Calculated properties

| compound | space group | case | functional | remark | result |
|---|---|---|---|---|---|
| AgCuHgSnS4 | I-4 | - | HSE06 | - | theoretical least direct gap 0.76 eV |
| Mn₂HfF₈ | C2/m, #12 | - | r2SCAN+U | - | elastic constant (C46) 0.5 GPa |
| BiInSe3 | Cmc21 | - | r2SCAN+rVV10 | elastically unstable | elastic constant (C44) -7.9 GPa; elastic constant (C55) 23.8 GPa; elastic constant (C66) 14.1 GPa |
| NbPt6Cu5 | Cmmm | - | r2SCAN | - | field gradient Vzz (Nb) -4.69 ×10²¹ V/m²; field gradient's asymmetry (Nb) 0.45; quadrupole coupling size (Nb) 36.3 MHz; highest NQR line (Nb) 5.94 MHz |
| MgCu₅ | R32, #155 | Bᵢ center | r2SCAN | sensitive to the k-mesh | binding energy of one added B atom -1.07 eV |
| Pt₃Te₄(0001) [R3̄m] on Sr₂Sn(101) [Pnma] | - | - | r2SCAN+rVV10 | - | shortest distance across 2.95 Å; interface dipole 1.84 eV |
| KSmSiSe4 | P21 | - | r2SCAN+rVV10 | 4f levels left out | theoretical least direct gap 2.56 eV |
| C₁₄H₂₀BN | P2₁/m, #11 | - | r2SCAN+rVV10 | - | quadrupole coupling size (N) 2.31 MHz; highest NQR line (N) 1.75 MHz |
| Mg8In5Sn | I-4 | - | r2SCAN | - | mean Bader charge (Mg) 1.39 e; mean Bader charge (In) -1.84 e; mean Bader charge (Sn) -1.88 e |
| ErCuSb₂ | P4/nmm, #129 | - | r2SCAN | - | plasma frequency 5.16 eV; rms Fermi velocity 8.81 ×10⁵ m/s; resistivity times mean free path 19.0 ×10⁻¹⁶ Ω m²; lowest plasma frequency 2.43 eV; highest plasma frequency 6.08 eV; resistivity times mean free path along best axis 14.4 ×10⁻¹⁶ Ω m² |
| KPuP2S7 | P21/c | - | r2SCAN and PBEsol+U | - | electronic permittivity 5.05; ionic permittivity 3.58; refractive index 2.25; birefringence 0.297; reflectance below the gap 0.148; electronic polarisability 37.6 Å³ per formula unit |
| ZrTe₂(0001) [P3̄m1] on ZrTe₅(010) [Cmcm] | - | - | r2SCAN+rVV10 | - | work of separation 0.21 J/m²; shortest distance across 3.82 Å; contact potential 0.50 eV |
| Ni3GaVSe8 | R3m | - | PBEsol | - | energy of formation -0.4 eV/atom |
| CaRuO4 | Pbcn | at 300 K | r2SCAN | - | lattice thermal conductivity 2.5 W/(m K); isotopically pure lattice thermal conductivity 2.5 W/(m K); lattice thermal conductivity in 100 nm grains 2.2 W/(m K); lattice thermal diffusivity 1.0 mm²/s; isochoric heat capacity 2.41 MJ/(m³ K); heat capacity weighted anharmonic linewidth percent of frequency 3.5 |
| TlMnBr₂Cl | P4/mmm, #123 | - | r2SCAN+U+rVV10 | - | mean electron mass 0.36 m_e |
| Rb₂CaMgSb₂ | P4̄m2, #115 | - | r2SCAN+rVV10 | - | mean electron mass 0.20 m_e |